crystal; symmetry; case; functional; remark; result
In4Al2AsPSb4; C2; at 2 GPa; SevenNet-l3i5 (machine-learned potential); -; lowest optical phonon frequency at Γ (imaginary shown as negative) 33.31 cm^-1
a-Hf₁₆.₆₇Si₁₆.₆₇O₆₆.₆₇; -; K at an interstitial site; HSE06 hybrid DFT; "this method failed its lab check; a learned potential made the glass; the carrier often lies away from the defect"; standard deviation over sites of the +1/0 transition level above the valence band edge 0.19 eV